compound & space group & system & theory & plasma frequency of the conduction electrons [eV] \\
\hline
TaHg4Cl6 & Pm, #6 & wavelength: 633, thickness: 10 & r²SCAN+rVV10, from the optical spectrum & 3.86 \\